[r2SCAN+rVV10] Tl₃Ce₃SnS₈ in #166: formation energy = -1.40 eV atom⁻¹
[r2SCAN] La₄Ag₂ZnAl in #166: wavelength of the reflectance dip = 560 nm, minimum reflectance of the dip = 55 %
[r2SCAN] AgAu₅Zn₆ in #65: ωp = 8.49 eV, r.m.s. Fermi speed = 13.6 ×10⁵ m/s, ρ·λ = 9.57 ×10⁻¹⁶ Ω m², ωp,min = 8.30 eV, maximum Drude plasma frequency = 8.75 eV, resistivity scaling figure of merit ρλ for the best axis = 9.07 ×10⁻¹⁶ Ω m²
[r2SCAN] Ca₂Ir₂ZnIn₃ in #8 (remark: metallic, and in good metals electrons carry most of the heat): bulk/shear modulus ratio = 2.34, P-wave velocity VP = 3.59 km/s, vt = 1.87 km/s, mean sound speed = 2.09 km/s, Debye temperature = 224 K, glass limit of κ_lat = 0.53 W/mK
[HSE06 + SOC] TeO3 in Pnna, holes: Seebeck coefficient (1e+18 cm⁻³ doping, 600 K) = 750 μV/K, Seebeck coefficient (1e+19 cm⁻³ doping, 600 K) = 552 μV/K, Seebeck coefficient (1e+20 cm⁻³ doping, 600 K) = 355 μV/K, Seebeck coefficient (1e+21 cm⁻³ doping, 600 K) = 170 μV/K
[r2SCAN] Sr4BaO5 in I4/mmm: lowest ω_opt(Γ) (< 0 if imaginary) = 64.06 cm^-1, average electronic part of the relative permittivity = 3.599, orientationally averaged refractive index in the long-wavelength limit = 1.897, ne − no = -0.004
[r2SCAN+rVV10] Fm-3m Al(111) on Imma BaAg2(011): ideal work of separation = 1.37 J/m2, d_min (film–substrate) = 2.61 Å, Φ(Al) − Φ(BaAg₂) = 1.87 eV
[r2SCAN+rVV10 and r2SCAN] BaAsS3 in P21/c: frequency of the strongest IR mode = 429 cm^-1, band strength A of the most intense IR absorption = 209 km/mol, total IR intensity = 1055 km/mol, frequency of the highest polar LO mode = 460 cm^-1
[r2SCAN+rVV10] TiSi(001) grown on In₂Si₂O₇(110) (remark: this method failed a lab check: work of separation): ideal work of separation = 1.80 J/m2
[r2SCAN] Pr₂MgNi₂ in #127: number of electrons in occupied 5d states per Pr atom = 2.6, centroid of the occupied Pr 5d PDOS (EF = 0) = -1.92 eV, number of electrons in occupied 3d states per Ni atom = 8.9, centroid of the occupied Ni 3d PDOS (EF = 0) = -1.66 eV
[r2SCAN] (100)-oriented Fe₃MoO₆ surface in #206: work function Φ = 4.41 eV
[r2SCAN] ZrNbNiSi₂ in #12: abs. cross section per particle volume (small sphere in water, 400–700 nm) = 13 μm²/μm³, abs. cross section per particle volume (small sphere in water, 700–1350 nm) = 5.2 μm²/μm³
[r2SCAN] Nb2Ir2GaSb in I-42d, at 300 K: upper cut-off frequency enclosing 50% of the integrated spectral thermal conductivity κ(ω) = 66 cm^-1, upper cut-off frequency enclosing 90% of the integrated spectral thermal conductivity κ(ω) = 144 cm^-1
[r2SCAN] ZrRuPtZn in #216: optical reflectivity R at 450 nm = 48 %, optical reflectivity R at 550 nm = 45 %, optical reflectivity R at 633 nm = 45 %, optical reflectivity R at 650 nm = 47 %
[HSE06] PbSi₅Ge₆ in #21: calculated energy gap = 0.76 eV
[r2SCAN] BaMg₄Ga₂ in #65: imaginary part of the dielectric constant due to interband transitions at 0.5 eV = 49, imaginary part of the dielectric constant due to interband transitions at 0.75 eV = 37, imaginary part of the dielectric constant due to interband transitions at 1 eV = 27, imaginary part of the dielectric constant due to interband transitions at 1.25 eV = 26, imaginary part of the dielectric constant due to interband transitions at 1.5 eV = 23, imaginary part of the dielectric constant due to interband transitions at 2 eV = 21
[r2SCAN] Pr₂Rh₃Ge in #166: imaginary part of the dielectric constant due to interband transitions at 3 eV = 16, imaginary part of the dielectric constant due to interband transitions at 5 eV = 8.9
[r2SCAN+rVV10] hexagonal MoTe₂(0001) grown on CaAl₄O₇(100): ideal work of separation = 0.337 J/m2, d_min (film–substrate) = 3.14 Å, interface dipole potential = -0.000973 eV
[revTPSS] SrAuZnGa in #160: density of electronic states g(E) within roughly 0.2 eV on either side of the Fermi level = 0.590 states/eV per atom, avg. Fermi velocity vF = 5.179 10⁵ m/s
[r2SCAN+U+rVV10] CsRbCuBr₄ in #4: calculated Eg^dir = 0.61 eV
[r2SCAN] (ZnO)₀.₅₄₁(In₂O₃)₀.₁₇₆(SnO₂)₀.₂₈₂ glass (remark: a learned potential made the glass): static dielectric constant ε0 = 15.1
[r2SCAN+rVV10] RbEuI₃ in #63: electron effective mass along the a axis = 0.32 m_0, electron effective mass me* along the b direction = 0.81 m_0, electron effective mass along c = 1.9 m_0
[r2SCAN] YCu₄Sn in #216: nearest-neighbour Cu–Cu distance = 2.55 Å, minimum copper–tin bond distance d_min = 2.99 Å, minimum yttrium–copper bond distance d_min = 2.99 Å
[r2SCAN+rVV10] Ga₂GeBr₈ in #12: number of electrons in occupied 4s states per Ga atom = 1.0, centre of gravity of the occupied Ga 4s states with respect to the top of the valence band = -7.60 eV, number of electrons in occupied 4p states per Ga atom = 1.6, number of electrons in occupied 4s states per Ge atom = 2.0, centre of gravity of the occupied Ge 4s states with respect to the top of the valence band = -5.99 eV, number of electrons in occupied 4p states per Ge atom = 1.6
[r2SCAN] Ba2CaSeO6 in Fm-3m: bulk/shear modulus ratio = 1.64, P-wave velocity VP = 6.16 km/s, vt = 3.57 km/s, mean sound speed = 3.96 km/s, Debye temperature = 492 K, glass limit of κ_lat = 1.3 W/mK
[HSE06] LiSH in #26: calculated Eg^dir = 4.70 eV, calculated band gap in the presence of spin-orbit coupling = 4.70 eV
[r2SCAN] Sr₃BiGaO₆ in #14: K0 = 83 GPa
[r2SCAN] Ba₂Pt₅Ge₄ in #64: DOS at the Fermi level = 0.38 per eV per atom
[r2SCAN] Ti₂Zn₂Al in #65: volume per atom = 15.4 Å3/atom
[r2SCAN+rVV10] Ba₂Ga in #139: bulk resistivity times mean free path along the axis where the product is largest = 51.7 ×10⁻¹⁶ Ω m², spin polarization of the current = -5 %
[r2SCAN] Sr3MgAl in Cmcm: Vzz(Mg) = -0.19 ×10²¹ V/m², EFG asymmetry parameter η at the Mg site = 0.02, magnitude of the Mg quadrupole coupling constant = 0.897 MHz, highest nuclear quadrupole resonance frequency of magnesium = 0.269 MHz, Vzz(Al) = 0.40 ×10²¹ V/m², EFG asymmetry parameter η at the Al site = 0.22
[HSE06 + SOC] Pt₂S₃ in #166: Seebeck coefficient at zero doping and 300 K with 1/τ(E) ∝ DOS(E) = 2 μV/K, Seebeck coefficient at zero doping and 600 K with 1/τ(E) ∝ DOS(E) = 4 μV/K, Seebeck coefficient at zero doping and 900 K with 1/τ(E) ∝ DOS(E) = 5 μV/K